Computed values

iron cobalt germanide FeCo5Ge3 in No. 193, (10-10) surface plane
functional: RPBE
adsorption energy of C by RPBE: 2.36 eV